PBEsol+DMFT run on CuGe₂HfPd (I4̄m2) finished: γel = 3.180 mJ/(mol K²)
r²SCAN run on PdZn₂Zr (Pmmn) finished: E_hull = 40 meV atom⁻¹, E_coh = 3.66 eV atom⁻¹, total density of states (TDOS) at EF = 0.27 per eV per atom, unrenormalised electronic heat capacity coefficient = 2.56 mJ/(mol K²), crystallographic density Dx = 8.57 g/cm3